DFT results

Task: estimate the vdW-DF2 result for trigonal SnIn4Te7 (P-3m1, trigonal).
Answer: volume of the conventional unit cell (Z = 1) 436.4 Å³

Q: What does PET-OMat-S (machine-learned potential) give for cubic NbRh3 (Pm-3m, cubic)?
A: The volume of the conventional unit cell is 59.25 Å³ and the number of formula units Z is 1.

Q: What does PBEsol give for tetragonal Y2GaN3 (I4/mmm, tetragonal)?
A: The volume of the conventional unit cell is 156.8 Å³, the number of atoms in the cell is 12 and the volume per atom is 13.07 Å³.

Task: estimate the PBEsol result for orthorhombic NiPdGe2O8 (Imm2, orthorhombic).
Answer: volume of the conventional unit cell (Z = 2) 228.4 Å³ and volume per atom 9.519 Å³

Task: estimate the r²SCAN+rVV10 result for monoclinic K3CeBi2S6 (C2/m, monoclinic).
Answer: volume of the conventional unit cell 652.3 Å³, number of atoms in the cell 24 and volume per atom 27.18 Å³

Task: estimate the r²SCAN+rVV10 result for SrSn3Te4 (Pm).
Answer: volume of the conventional unit cell (8 atoms) 263.4 Å³

Task: estimate the LDA result for Sb8Te9 (R-3m).
Answer: volume of the conventional unit cell (hexagonal axes, 51 atoms) 1590 Å³ and volume per atom 31.18 Å³

Q: What does r2SCAN give for tetragonal Ca2AgGaTe4 (I-42m, tetragonal)?
A: The volume of the conventional unit cell (Z = 2) is 597.5 Å³.

Task: estimate the r²SCAN+rVV10 result for Cs2Pd4In3 (P-3m1).
Answer: volume of the conventional unit cell 271.5 Å³ and number of atoms in the cell 9

Q: What does r²SCAN+rVV10 give for monoclinic Cu3SnO4 (C2/m, monoclinic)?
A: The volume of the conventional unit cell (Z = 2) is 198.6 Å³.

Q: What does r2SCAN give for LuAuSn (F-43m)?
A: The volume of the conventional unit cell (Z = 4) is 289.0 Å³.

Task: estimate the r²SCAN+rVV10 result for K4Np3VTe8 (R-3m).
Answer: volume of the conventional unit cell (hexagonal axes, Z = 3) 1675 Å³

Q: What does MACE-MPA-0 (machine-learned potential) give for monoclinic Sr2HfZrS5O (Cm, monoclinic)?
A: The volume of the conventional unit cell (20 atoms) is 440.5 Å³ and the volume per atom is 22.02 Å³.

Q: What does r2SCAN give for cubic Sr2MnSO6 (Fm-3m, cubic) (remark: not the ground state)?
A: The volume of the conventional unit cell is 444.2 Å³, the number of formula units Z is 4 and the volume per atom is 11.11 Å³.

Task: estimate the PBE result for rhombohedral Al3C2N3 (R3m, rhombohedral).
Answer: volume of the conventional unit cell (hexagonal axes) 227.8 Å³ and number of atoms in the cell 24

Q: What does PET-OMAD-S+D3(BJ) (machine-learned potential) give for chalcopyrite ZnSiP2 (I-42d, tetragonal)?
A: The volume of the conventional unit cell (16 atoms) is 291.3 Å³ and the volume per atom is 18.21 Å³.